Computed values

Q: What does r2SCAN+rVV10 give for ZnInAsSe (space group R3m)?
A: The Zn-site V$_{zz}$ is -3.07 ×10²¹ V/m², the Zn-site field-gradient asymmetry parameter is 0.00, the magnitude of the Zn quadrupole coupling constant is 9.05 MHz, the highest-frequency Zn NQR line is 2.71 MHz, the In-site V$_{zz}$ is 10.2 ×10²¹ V/m² and the In-site field-gradient asymmetry parameter is 0.00.